Simulation summary

monoclinic NaTl₂YBr₆ [P2₁/c, #14] by r²SCAN+rVV10 → field gradient Vzz (Na) 0.184 ×10²¹ V/m², field gradient's asymmetry (Na) 0.66, quadrupole coupling size (Na) 0.463 MHz, highest NQR line (Na) 0.247 MHz, field gradient Vzz (Tl) -4.03 ×10²¹ V/m², field gradient's asymmetry (Tl) 0.35
InS2BrO8 [C2/m] by r2SCAN meta-GGA → field gradient Vzz (In) 5.59 ×10²¹ V/m², field gradient's asymmetry (In) 0.57, quadrupole coupling size (In) 104 MHz, highest NQR line (In) 16.9 MHz, field gradient Vzz (S) 1.24 ×10²¹ V/m², field gradient's asymmetry (S) 1
tetragonal LiHgInF₆ [P4₂nm, #102] by r2SCAN meta-GGA → field gradient Vzz (Li) -0.034 ×10²¹ V/m², quadrupole coupling size (Li) 0.033 MHz, highest NQR line (Li) 0.017 MHz, field gradient Vzz (In) 4.78 ×10²¹ V/m², field gradient's asymmetry (In) 0.57
orthorhombic La₃Mn₂Ga₉ [Immm, #71] by r2SCAN meta-GGA → field gradient Vzz (Mn) -1.13 ×10²¹ V/m², field gradient's asymmetry (Mn) 0.23, quadrupole coupling size (Mn) 9.04 MHz, highest NQR line (Mn) 2.69 MHz
orthorhombic C₄H₄Mo₂N₂O₆ [Pbca, #61] by r²SCAN+rVV10 → field gradient Vzz (Mo) 6.76 ×10²¹ V/m², field gradient's asymmetry (Mo) 0.71, quadrupole coupling size (Mo) 3.60 MHz, highest NQR line (Mo) 0.999 MHz, field gradient Vzz (N) -8.29 ×10²¹ V/m², field gradient's asymmetry (N) 0.43
orthorhombic CuPdGaO₄ [Imma, #74] by r²SCAN+U → field gradient Vzz (Cu) -1.34 ×10²¹ V/m², field gradient's asymmetry (Cu) 0.29, quadrupole coupling size (Cu) 7.12 MHz, highest NQR line (Cu) 3.61 MHz, field gradient Vzz (Ga) -3.33 ×10²¹ V/m², field gradient's asymmetry (Ga) 0.85
orthorhombic Sr₂BiGaTe₅ [Cmc2₁, #36] by r²SCAN+rVV10 → field gradient Vzz (Bi) -10.3 ×10²¹ V/m², field gradient's asymmetry (Bi) 0.45, quadrupole coupling size (Bi) 105 MHz, highest NQR line (Bi) 17.3 MHz, field gradient Vzz (Ga) -3.26 ×10²¹ V/m², field gradient's asymmetry (Ga) 0.40
monoclinic KLaCr₂O₈ [P2₁/c, #14] by r2SCAN meta-GGA → field gradient Vzz (K) 1.06 ×10²¹ V/m², field gradient's asymmetry (K) 0.47, quadrupole coupling size (K) 1.54 MHz, highest NQR line (K) 0.798 MHz, field gradient Vzz (La) 11.0 ×10²¹ V/m², field gradient's asymmetry (La) 0.70
tetragonal RbTlI₂ [P4/mmm, #123] by r²SCAN+rVV10 → field gradient Vzz (Rb) 0.27 ×10²¹ V/m², field gradient's asymmetry (Rb) 0.00, quadrupole coupling size (Rb) 0.885 MHz, highest NQR line (Rb) 0.442 MHz, field gradient Vzz (Tl) 0.01 ×10²¹ V/m², field gradient's asymmetry (Tl) 0.00
orthorhombic Ba₇BiTe₅ [Cmcm, #63] by r²SCAN+rVV10 → field gradient Vzz (Bi) -27.2 ×10²¹ V/m², field gradient's asymmetry (Bi) 0.87, quadrupole coupling size (Bi) 277 MHz, highest NQR line (Bi) 43.3 MHz
AuIn5S8 [F-43m] by r2SCAN meta-GGA → field gradient Vzz (Au) 0.00 ×10²¹ V/m²
Cu7Si2 [P-3m1] by r2SCAN meta-GGA → field gradient Vzz (Si) 0.25 ×10²¹ V/m², field gradient's asymmetry (Si) 0.00